DFT results

GGA-PBEsol gives CrVO4-type InVO4 a volume of the conventional unit cell (Z = 4) of 326.2 Å³ and a volume per atom of 13.59 Å³.
r²SCAN predicts that LiLaSi (I41md) has a volume of the conventional unit cell of 280.7 Å³ and a number of formula units Z of 4.
GGA-PBE predicts that SnZnTe2 (I4/mcm) has a volume of the conventional unit cell of 459.8 Å³ and a number of formula units Z of 4.
GGA-PBE predicts that MgNi2AgGe2 (Pmn21) has a unit cell volume (12 atoms) of 184.1 Å³ and a volume per atom of 15.34 Å³.
DFT-LDA predicts that In2Ga3Sb5 (R3m) has a conventional cell volume (hexagonal axes) of 905.0 Å³, a number of formula units Z of 3 and a volume per atom of 30.17 Å³.
EAM (force field) predicts that Ag2Au (Immm) has a cell volume (6 atoms) of 100.6 Å³.
PET-OMat-S (machine-learned potential) predicts that β1-Cu3Al (Fm-3m) has a unit cell volume (16 atoms) of 198.2 Å³.
BEEF-vdW predicts that HfSnTe2 (P4mm) has a volume of the unit cell of 110.7 Å³ and a number of atoms in the cell of 4.
r²SCAN predicts that Ga4B3P7 (R3m) has a cell volume V (hexagonal axes) of 692.6 Å³, a number of atoms in the cell of 42 and a volume per atom of 16.49 Å³.
BEEF-vdW gives SrSn2Se4 (Fdd2) (remark: it relaxed far from the starting structure) a unit cell volume (Z = 32) of 7325 Å³.
rev-vdW-DF2 predicts that As2S3 (P-1) has a cell volume V (20 atoms) of 485.2 Å³ and a volume per atom of 24.26 Å³.
r²SCAN gives Gd2C (P-3m1) a unit cell volume (Z = 1) of 70.95 Å³.
GGA-PBEsol predicts that KNaAu2Te2 (Amm2) (remark: doubtful: it relaxed to a cell whose proportions differ from the given one's by over 8%) has a volume of the unit cell of 384.4 Å³ and a number of formula units Z of 2.
TM predicts that NbMoN (P31m) has a cell volume (Z = 3) of 115.2 Å³.
vdW-DF2 gives In2TeSe (P63mc) a volume of the unit cell of 302.4 Å³ and a number of formula units Z of 2.
GGA-PBEsol gives Cd3ZnTe4 (Cm) a unit-cell volume of 516.5 Å³ and a number of formula units Z of 2.
GGA-PBEsol predicts that GaAl3AsSb3 (Cm) has a cell volume of 439.9 Å³ and a number of atoms in the cell of 16.
vdW-DF-cx gives ZnPd2In (Fm-3m) a unit cell volume of 252.4 Å³ and a number of formula units Z of 4.
HSE gives GeS2 (P1) a cell volume V (24 atoms) of 1018 Å³.
r²SCAN gives AuIn2 (P21/m) a unit cell volume of 269.8 Å³, a number of atoms in the cell of 12 and a volume per atom of 22.48 Å³.
GGA-PBEsol gives HfV2PtS8 (C2/m) a volume of the conventional unit cell of 449.6 Å³, a number of atoms in the cell of 24 and a volume per atom of 18.73 Å³.
r2SCAN+rVV10 gives Ni3Sn4 (C2/m) a cell volume V (14 atoms) of 245.1 Å³.
GGA-PBEsol gives MgZnTe2 (R3m) a volume of the unit cell (hexagonal axes) of 365.6 Å³, a number of formula units Z of 3 and a volume per atom of 30.47 Å³.
SevenNet-l3i5 (machine-learned potential) gives CuZrF6 (P-1) a unit cell volume of 129.4 Å³ and a number of atoms in the cell of 8.